NaB5N5(PF6) in P1 / r2SCAN+rVV10 / magnetic moment: 0.00 μ_B/atom
Ba$_{8}$RhPd$_{5}$ in I-4, No. 82 / r2SCAN / principal component of the electric field gradient at the rhodium site: -4.59 ×10²¹ V/m² / rhodium electric field gradient (EFG) asymmetry parameter: 0.00
Cs4OIBr in #11 / r2SCAN+rVV10 / volume per atom: 42.5 Å^3/atom
FeF$_{2}$(101) (P4$_{2}$/mnm) grown on MgF$_{2}$(101) (P4$_{2}$/mnm) / r2SCAN+rVV10 with HSE06 band edges / hole barrier from FeF$_{2}$ into MgF$_{2}$: 4.63 eV / electron barrier from MgF$_{2}$ into FeF$_{2}$: -1.29 eV